When orthorhombic Y$_3$AlS$_6$ (yttrium aluminum sulfide) (Cmc2$_1$) is calculated with r2SCAN, the shear modulus G is 32.7 GPa, the Young's modulus of elasticity is 84.8 GPa, the Poisson ratio (ν) is 0.30, the ρ is 3.53 g cm⁻³, the B is 69.5 GPa and the universal anisotropy index (5G_V/G$_R$ + K$_V$/K$_R$ − 6) is 0.47.

When MgSeO4 (Cmcm) is calculated with r2SCAN, the shear modulus G is 47.0 GPa, the Young's modulus of elasticity is 115 GPa, the Poisson ratio (ν) is 0.22, the ρ is 3.83 g cm⁻³, the B is 63.2 GPa and the universal anisotropy index (5G_V/G$_R$ + K$_V$/K$_R$ − 6) is 0.54.

We ran PBEsol on HSE06 bands + spin-orbit coupling on hole carriers in 2H-carborundum (P6$_3$mc) and found that its total density-of-states effective mass at 300 K is 1.7 mₑ, its effective DOS N$_{eff}$ (T = 300 K) is 5.4 ×10¹⁹ per cm³, its calculated Seebeck coefficient S at 300 K and 1 × 10¹⁸ cm⁻³ is 520 μV/K, its modeled (S²σ)_max at 300 K is 41 μW/(cm K²), its high-frequency dielectric constant is 6.40 and its static dielectric constant ε$_0$ is 9.9.

We ran r²SCAN shifted to the HSE06 gap on monoclinic Li$_3$NdTm$_2$Se$_6$ (lithium neodymium thulium selenide) (C2/m) and found that its refractive index in the long-wavelength limit is 2.47, its high-frequency dielectric constant is 6.09, its refractive index at a wavelength of 589 nm is 2.64, its long-wavelength Δn is 0.113, its birefringence Δn at 589 nm is 0.155 and its photon energy hν at the 1 per micron onset of direct absorption is 3.44 eV.

We ran r2SCAN on orthorhombic dicalcium germanide(011) surface and found that its specific surface energy is 0.79 J/m2.

When trigonal Fe$_4$AlGe (iron aluminum germanide) (P3m1) is calculated with r2SCAN, the ρ is 7.28 g cm⁻³, the E$_{hull}$ (compound itself excluded from the hull) is 100 meV per atom, the cohesive energy (E$_{coh}$) is 4.40 eV/atom and the density of states at the Fermi level is 0.84 per eV per atom.

When tetragonal intermetallic WNi$_3$Pt$_{12}$ (P4/mmm) is calculated with r2SCAN, the Fermi-level DOS projected onto W 5d orbitals (per eV per W atom) is 0.90, the Fermi-level DOS projected onto Ni 3d orbitals (per eV per Ni atom) is 1.29 and the Fermi-level DOS projected onto Pt 5d orbitals (per eV per Pt atom) is 0.87.

When amorphous Hf47Si31Zr13Mg9 oxide is calculated with r²SCAN+rVV10 (remark: a learned potential made the glass), the electronic dielectric constant is 3.64 and the ε$_{static}$ is 14.7.

We ran r²SCAN with HSE06 band edges on the Sc$_{Si}$ defect in thortveitite (scandium pyrosilicate) and found that its E$_c$ − ε(1+/0) is 6.21 eV, its ε(0/1-) − E$_v$ is 1.27 eV and its E$_c$ − ε(0/1-) is 5.12 eV.

We ran r²SCAN+rVV10 on monoclinic Ga$_6$GeTe$_{10}$ (C2) and found that its average QTAIM charge of Ga is 0.68 e, its average QTAIM charge of Ge is 0.48 e and its average QTAIM charge of Te is -0.45 e.

We ran r2SCAN on trigonal SrVAsO$_6$ (P$\bar{3}$1c) and found that its calculated band gap is 1.99 eV.

When tetragonal AgCuIn$_2$S$_4$ (silver copper indium sulfide) (I$\bar{4}$) is calculated with r2SCAN, the elastic constant C$_{11}$ is 80.9 GPa, the elastic constant C$_{12}$ is 57.7 GPa, the elastic constant C$_{13}$ is 59.0 GPa, the elastic constant C$_{33}$ is 85.0 GPa, the elastic constant C$_{44}$ is 28.5 GPa and the elastic constant C$_{66}$ is 30.1 GPa.

When orthorhombic ScTaP (scandium tantalum phosphide) (Pnma) (at 600 kelvin) is calculated with r2SCAN, the median MFP of heat-carrying phonons is 39 nm, the median group velocity of heat-carrying phonons is 3.1 km s⁻¹ and the median phonon lifetime (heat-carrying modes) is 10 ps.

When a neutral Pd-on-Ta antisite in Ta2Pd9Zn (P4/mmm) (24-atom cell, from the pure elements) is calculated with r2SCAN, the defect formation enthalpy ΔH$_f$ is 1.69 eV.

When hole carriers in cubic lanthanum(III) hydride (Fm$\bar{3}$m) is calculated with HSE06 + spin-orbit coupling, the thermoelectric power (TEP) at 900 K with doping of 1e+18 per cubic centimetre is 2 μV/K, the thermoelectric power (TEP) at 900 K with doping of 1e+19 per cubic centimetre is 53 μV/K and the thermoelectric power (TEP) at 900 K with doping of 1e+20 per cubic centimetre is 102 μV/K.

When MAX-phase Mo$_2$GaC is calculated with r2SCAN, the energy below which phonons contribute half of the electrical resistivity at 77 K is 17 meV.

When trigonal Hf$_3$C$_2$N(10$\bar{1}$3) surface (P$\bar{3}$m1) is calculated with r2SCAN, the vacuum work function is 3.41 eV.

We ran HSE06 on LiNbOsGe (F-43m) and found that its calculated band gap is 0.89 eV.

When monoclinic Ca$_3$MgNi$_8$O$_{16}$ (calcium magnesium nickel oxide) (Pm) is calculated with r2SCAN, the formation energy from the elements is -1.68 eV/atom.

We ran fully quasi-harmonic phonons in HSE06 (with r²SCAN's k-mesh correction) on La2NiOs3 (R-3m) and found that its average linear thermal expansion coefficient at 300 K (HSE06, full QHA) is 9.2 10⁻⁶/K.

When Pt3CuZn2 (P4/mmm) is calculated with r2SCAN, the average QTAIM charge of Pt is -0.58 e, the average QTAIM charge of Cu is 0.40 e and the average QTAIM charge of Zn is 0.67 e.

We ran r2SCAN on orthorhombic silver fluoroborate (Pnma) and found that its frequency of the most intense Raman mode is 776 cm^-1, its area fraction of the most intense Raman line in per cent is 52, its scattering efficiency per unit path length and solid angle of the strongest Raman peak is 15 ×10⁻⁹ per cm per sr, its total Raman efficiency S$_{tot}$ is 30 ×10⁻⁹ per cm per sr and its average ion-clamped dielectric constant is 2.25.

We ran r2SCAN on the Mössbauer signal from 119Sn nuclei in monoclinic CrSnO$_4$ (chromium tin oxide) (C2/m) and found that its Sn isomer shift relative to CaSnO$_3$ or SnO$_2$ is 0.10 mm/s, its Sn Mössbauer ΔE$_Q$ is 0.42 mm/s, its tin electric field gradient (V$_{zz}$) is -4.79 ×10²¹ V/m² and its electric field gradient asymmetry η at the tin nucleus is 0.53.

We ran HSE06 + spin-orbit coupling on electron transport in antiperovskite Sc$_3$PbB and found that its peak thermoelectric power factor per relaxation time at 300 K is 2.4 ×10¹⁰ W/(m K² s), its peak thermoelectric power factor per relaxation time at 600 K is 6.9 ×10¹⁰ W/(m K² s) and its peak thermoelectric power factor per relaxation time at 900 K is 7.8 ×10¹⁰ W/(m K² s).

When C8HCsN4O2 (P-1) is calculated with r²SCAN+rVV10 and r²SCAN, the Fröhlich coupling constant α for holes is 7.20 and the averaged LO-phonon energy E$_{LO}$ is 24 meV.

We ran r²SCAN+U on monoclinic SnV$_2$(PO$_4$)$_3$ (C2) and found that its tin electric field gradient (V$_{zz}$) is -20.9 ×10²¹ V/m² and its electric field gradient asymmetry η at the tin nucleus is 0.05.

We ran r²SCAN shifted to the HSE06 gap on rhombohedral Sr$_3$CaPtO$_6$ (strontium calcium platinum oxide) (R$\bar{3}$c) and found that its photon energy hν at the 1 per micron onset of direct absorption is 4.37 eV, its calculated onset energy in excess of the band gap E$_g$ is 0.23 eV, its photon energy hν at the 10 per micron onset of direct absorption is 4.62 eV, its direct absorption coefficient at 589 nm is 0.00 per μm and its ideal solar conversion efficiency of a 0.5 micron thick PV cell without phonon-assisted absorption is 0.0 %.

When BiOS (I4/mmm) is calculated with r²SCAN and r²SCAN+rVV10, the low-frequency dielectric constant is 55.8.

When trigonal ScGaAlN$_3$ (scandium gallium aluminum nitride) (P$\bar{3}$m1) is calculated with r2SCAN, the wavenumber of the lowest-lying optical phonon at the Brillouin zone centre (negative if imaginary) is 95.20 cm^-1, the directionally averaged lattice thermal conductivity κ$_L$ at 300 K is 7.602 W/(m·K), the κ$_{ph}$(300 K) perpendicular to the c axis is 8.672 W/(m·K) and the κ$_l$,avg (300 K, no isotope scattering) is 7.622 W/(m·K).

We ran r²SCAN+rVV10 on amorphous Hf73Al27 oxynitride with 40% N (remark: a learned potential made the glass) and found that its harmonic lattice specific heat C$_V$ at 500 K is 0.346 J/g·K and its harmonic lattice specific heat C$_V$ at 600 K is 0.359 J/g·K.

We ran r2SCAN on hexagonal Ba$_3$MgRh$_2$O$_9$ (barium magnesium rhodium oxide) (P6$_3$/mmc) and found that its bulk modulus K is 117 GPa.

We ran a dielectric-dependent hybrid + spin-orbit coupling on PbTiO3/NaTa0.5Sb0.5O3 on Ba0.5Pb0.5TiO3(001) (remark: this method failed a lab check: barrier for electrons) and found that its barrier height for electrons going from the first layer to the second layer is 0.847 eV.